According to DFT (r2SCAN), gamma''-NbNi$_3$(110) (NM calculation) has a specific surface energy of 2.76 J m-2.

According to r2SCAN+rVV10, Ag3Cr(NH3)6(CN)6·2H2O (space group P-1) has a 4d-projected electron count per Ag site in the occupied bands of 9.7, an occupied Ag 4d band center relative to the valence band maximum of -3.00 eV, a 3d-projected electron count per Cr site in the occupied bands of 4.2, an occupied Cr 3d band center relative to the valence band maximum of -2.04 eV, a 2p-projected electron count per C site in the occupied bands of 2.6 and an occupied C 2p band center relative to the valence band maximum of -3.61 eV.